Crystal, Symmetry, Method, Result
Hf₅Zn, P6̄2m, PBEsol, unit cell volume (6 atoms) 121.8 Å³
half-Heusler LuNiSb, F4̄3m, PBEsol, unit cell volume 236.5 Å³; number of atoms in the cell 12
As₆Ga₄GeSe₃Si₂, C2, r2SCAN, unit cell volume 746.2 Å³; number of atoms in the cell 32
S₃Sc₂, Fddd, MACE-MPA-0 (machine-learned potential), unit cell volume 1709 Å³; number of atoms in the cell 80
CoCuF₄, Immm, CHGNet 0.3.0 (machine-learned potential), unit cell volume 141.3 Å³; number of atoms in the cell 12
Cu2CdGeS3Te, Cm, PET-OMAD-S+D3(BJ) (machine-learned potential), unit cell volume 328.1 Å³; number of atoms in the cell 16; volume per atom 20.51 Å³
Au₄In₄LaSc₂Y, C2/m, r2SCAN, unit cell volume 545.6 Å³; number of formula units Z 2; volume per atom 22.73 Å³
Hf3Co2In3, P-62m, r2SCAN, unit cell volume 148.5 Å³; number of atoms in the cell 8
CsCl-type TeTh, -, r²SCAN+rVV10, unit cell volume 57.16 Å³; number of formula units Z 1
LaMn4Al8, I4/mmm, r2SCAN, unit cell volume 420.7 Å³; number of formula units Z 2
CsF₆NiV, Imma, r²SCAN+U, unit cell volume 559.1 Å³; number of formula units Z 4
Si₂Ta₂Ti, P4/mbm, PBEsol, unit cell volume 151.6 Å³; number of atoms in the cell 10
GaInS₂, R3m, PBE+D3(BJ), unit cell volume (hexagonal axes) 284.0 Å³; number of formula units Z 3
Fe₂NiSn, F4̄3m, PET-OMat-S (machine-learned potential), unit cell volume (Z = 4) 217.9 Å³
AsLa₆P₃, Cm, r²SCAN+D3(BJ)-ATM, unit cell volume (20 atoms) 646.4 Å³; volume per atom 32.32 Å³
antifluorite Cl₆K₂Pt, Fm3̄m, PBE, unit cell volume 1003 Å³; number of formula units Z 4
GaIn₃N₄, P4̄3m, r2SCAN, unit cell volume 116.0 Å³; number of atoms in the cell 8
Ga2Al2Bi3As, Fmm2, PET-OMat-S (machine-learned potential), unit cell volume (32 atoms) 987.7 Å³
As₂CoRu, P2₁/m, PBEsol, unit cell volume (Z = 2) 112.4 Å³; volume per atom 14.06 Å³
Au₂Cu₂S₄Ti, P4₂/mcm, r²SCAN+rVV10, unit cell volume (Z = 2) 415.3 Å³
O₈Si₂TiZr, P3, RPBE, unit cell volume (12 atoms) 243.1 Å³
Ag₂Al₃Co₂, Cm, SevenNet-l3i5 (machine-learned potential), unit cell volume 211.5 Å³; number of atoms in the cell 14; volume per atom 15.11 Å³
PbS₂Sn, R3̄m, SCAN, unit cell volume (hexagonal axes) 304.5 Å³; number of atoms in the cell 12
SrCuAs, P63/mmc, r2SCAN, unit cell volume (Z = 2) 133.9 Å³